formula	symmetry	theory	result
Al₃Cr₄W₂C₃	C2/c	r²SCAN	unit cell volume (48 atoms) 572.6 Å³; volume per atom 11.93 Å³
InAlS₂Se	Cc	PBEsol	unit cell volume (Z = 4) 539.8 Å³
Al₇Ag₄	C2/m	PET-OMAD-S (machine-learned potential)	unit cell volume (Z = 2) 355.5 Å³; volume per atom 16.16 Å³
RbNaIrF6	P312	r²SCAN	unit cell volume (Z = 1) 165.9 Å³; volume per atom 18.44 Å³
AlNiCl₆	C2/m	r2SCAN+rVV10	unit cell volume 678.2 Å³; number of atoms in the cell 32
Cd₆YLa	P4/mmm	GAM	unit cell volume (8 atoms) 204.5 Å³; volume per atom 25.57 Å³
BaMgTeSe	Pm	SevenNet-l3i5 (machine-learned potential)	unit cell volume (8 atoms) 259.1 Å³
NiCoSr₂O₅	P4/mmm	SevenNet-0 (machine-learned potential)	unit cell volume 115.0 Å³; number of formula units Z 1
Rb2HoGaI6	R-3	r2SCAN+rVV10	unit cell volume (hexagonal axes, 30 atoms) 1300 Å³
AuCs₂Cl	P4/mmm	LDA	unit cell volume 123.4 Å³; number of atoms in the cell 4; volume per atom 30.86 Å³
PtIrPd₂Ge₄	Pm	PBEsol	unit cell volume 126.0 Å³; number of atoms in the cell 8
PtSnZr₂S₈	C2/c	PBE	unit cell volume (Z = 4) 1115 Å³; volume per atom 23.23 Å³
rhombohedral BiBaO₃	-	r²SCAN	unit cell volume (hexagonal axes, Z = 6) 497.3 Å³; volume per atom 16.58 Å³
ZnAuPtLi	I4/mmm	r2SCAN+rVV10	unit cell volume 226.4 Å³; number of formula units Z 4
Ti₃NbGe₄	Pmmm	PET-OMAD-S (machine-learned potential)	unit cell volume 126.7 Å³; number of atoms in the cell 8
SnSO₄	P2₁/m	r2SCAN+rVV10	unit cell volume (Z = 2) 174.2 Å³; volume per atom 14.52 Å³